We ran r2SCAN+rVV10 on KAgSe (space group #129) and found that its total magnetic moment is 0.00 μB per formula unit.
When Sr3Ag4Sn4 (space group #71) is calculated with r2SCAN, the total magnetic moment is 0.00 μB per formula unit.
When NaTiHg (space group #25) is calculated with r2SCAN, the total magnetic moment is 0.11 μB per formula unit.
When NaInGeSe4 (space group I-4) is calculated with r2SCAN, the total magnetic moment is 0.00 μB per formula unit.
When Na2SrO2 (space group #164) is calculated with r2SCAN, the total magnetic moment is 0.00 μB per formula unit.
We ran LDA on Co5Pd (space group #164) and found that its total magnetic moment is 8.51 μB per formula unit.
When Sr2Ti2O5 (space group #65) is calculated with r2SCAN+U, the total magnetic moment is 0.00 μB per formula unit.
We ran r2SCAN on BaNi3Mn4O12 (space group R-3) (remark: another spin order may be lower) and found that its total magnetic moment is 18.0 μB per formula unit.
We ran r2SCAN+D4 on Hg2ZrCl5 (space group #87) and found that its total magnetic moment is 0.00 μB per formula unit.
We ran LDA on Fe7Co (space group I4/mmm) and found that its total magnetic moment is 16.53 μB per formula unit.
We ran r2SCAN on EuPtAs (space group I41md) and found that its total magnetic moment is 0.00 μB per formula unit.
We ran HSE06+D3(BJ) on Cu2Si2S3O3 (space group #25) (remark: another spin order may be lower) and found that its total magnetic moment is 2.0 μB per formula unit.
When Hf3Te4 (space group P63/m) is calculated with r2SCAN, the total magnetic moment is 0.00 μB per formula unit.
We ran rVV10 on CrBN2 (space group P-6m2) (remark: another spin order may be lower) and found that its total magnetic moment is 1.06 μB per formula unit.
We ran r2SCAN on HfTiZn2 (space group #123) and found that its total magnetic moment is 0.00 μB per formula unit.
We ran HSE06 on WOs2Zn (space group Fm-3m) and found that its total magnetic moment is 0.00 μB per formula unit.